First-principles data

## RhLiNa2H6 in Fm-3m, No. 225
DFT-PBEsol results
mean electronic relative permittivity: 4.297
long-wavelength refractive index (mean over directions): 2.073
birefringence (extraordinary less ordinary index): 0.000

## CsAgBaBr4 in P21/m
r2SCAN+rVV10 results
field gradient Vzz (Ba): -6.55 ×10²¹ V/m²
field gradient's asymmetry (Ba): 0.94
quadrupole coupling size (Ba): 37.4 MHz
highest NQR line (Ba): 21.3 MHz

## ordered Bi2Se1.5S1.5 in Pmc2_1, No. 26
HSE06 + spin-orbit coupling results
undoped conductivity over relaxation time (600 K): 0.00012 ×10¹⁸ per Ω m s
undoped conductivity over relaxation time (900 K): 0.0074 ×10¹⁸ per Ω m s

## GaZnAg6 in P4/mmm, No. 123
DFT-r2SCAN results
formation energy: 0.0 eV/atom

## CuBaN in C2/c, No. 15
HSE06 + spin-orbit coupling results
undoped conductivity over relaxation time (best conducting, 300 K): 3.8e-05 ×10¹⁸ per Ω m s
undoped conductivity over relaxation time (best conducting, 600 K): 0.023 ×10¹⁸ per Ω m s
undoped conductivity over relaxation time (best conducting, 900 K): 0.25 ×10¹⁸ per Ω m s
undoped conductivity over relaxation time (second, 300 K): 3.2e-05 ×10¹⁸ per Ω m s
undoped conductivity over relaxation time (second, 600 K): 0.020 ×10¹⁸ per Ω m s
undoped conductivity over relaxation time (second, 900 K): 0.22 ×10¹⁸ per Ω m s

## Sn3Ge2Si7 in Cm, No. 8
DFT-r2SCAN results
density of states within about 0.4 eV of the Fermi level: 0.090 states/eV per atom

## Pt5AlGe in P4/mmm
DFT-r2SCAN results
unscreened plasma energy of free electrons: 4.35 eV
least unscreened plasma energy over polarisations: 4.25 eV
plasmonic quality −ε1/ε2 at 633 nm: 0.13
sunlight absorbed by an opaque piece: 39 %
daylight through a 10 nm film: 14 %
mean interband ε2 from 800 to 2500 nm: 27

## amorphous SiC1.275N0.225 (mass density 2.881 g cm⁻³)
r2SCAN+rVV10 results
remark: a learned potential made the glass
pressure: -0.4 GPa